{"compound": "Cu2O14Sr9Zn4", "space_group": "C2/m", "method": "r²SCAN", "rms displacement at 298 K (Zn, a) [Å]": 0.083, "rms displacement at 298 K (Zn, b) [Å]": 0.077, "rms displacement at 298 K (Zn, c) [Å]": 0.080, "rms displacement at 298 K (O, a) [Å]": 0.087, "rms displacement at 298 K (O, b) [Å]": 0.090, "rms displacement at 298 K (O, c) [Å]": 0.098}
{"compound": "MgGa2O4", "space_group": "R3m", "method": "r²SCAN", "electronic permittivity": 3.56, "ionic permittivity": 6.48, "refractive index": 1.89, "birefringence": 0.036, "reflectance below the gap": 0.094, "electronic polarisability [Å³ per formula unit]": 7.87, "measured": "MgGa2O4 (spinel, Fd-3m): refractive index 1.88 (single crystal, at 600 nm, ellipsometry)"}
{"compound": "Cl5PrRb2", "space_group": "Pnma", "method": "r2SCAN+rVV10 and r2SCAN", "electron Frohlich coupling": 8.63, "mean longitudinal polar phonon [meV]": 24}
{"compound": "InY2Zn16", "space_group": "R3m", "method": "r²SCAN", "elastic constant (C11) [GPa]": 173, "elastic constant (C12) [GPa]": 54.0, "elastic constant (C13) [GPa]": 48.4, "elastic constant (C33) [GPa]": 187, "elastic constant (C44) [GPa]": 60.9, "elastic constant (C14) [GPa]": -1.5}
{"compound": "lithium hexafluoroplatinate(IV)", "space_group": "P4_2/mnm", "method": "r²SCAN", "bulk modulus [GPa]": 57}
{"compound": "H6N2Se4Zn", "space_group": "P2_1", "method": "r2SCAN with spin–orbit coupling", "remark": "The undoped crystal's own electrons and holes change the coefficient by 10 μV/K or more up to 10¹⁸ per cm³ at 900 K, and the second set's often at heavier doping and lower temperature too. Those values hang on the gap, and on giving electrons and holes the same relaxation time. r2SCAN usually makes a gap too narrow. HSE06 gives these bands a gap of 1.80 eV", "undoped Seebeck coefficient (best conducting, 600 K) [μV/K]": -1050, "undoped Seebeck coefficient (best conducting, 900 K) [μV/K]": -749, "undoped Seebeck coefficient (second, 600 K) [μV/K]": -310, "undoped Seebeck coefficient (second, 900 K) [μV/K]": -385, "undoped Seebeck coefficient (third, 600 K) [μV/K]": 757, "undoped Seebeck coefficient (third, 900 K) [μV/K]": 587}
{"compound": "Ga4RhSr2Zn3", "space_group": "P-4m2", "method": "r²SCAN", "resistivity times mean free path along worst axis [×10⁻¹⁶ Ω m²]": 36.9}
{"compound": "MgMn4Cr2O12", "space_group": "C2", "method": "r2SCAN+U+rVV10", "electrons per atom (filled shells, Mn 3d)": 4.8, "band centre from the valence band top (filled shells, Mn 3d) [eV]": -4.60, "electrons per atom (filled shells, Cr 3d)": 4.1, "band centre from the valence band top (filled shells, Cr 3d) [eV]": -2.27, "electrons per atom (filled shells, O 2p)": 4.9, "band centre from the valence band top (filled shells, O 2p) [eV]": -3.69}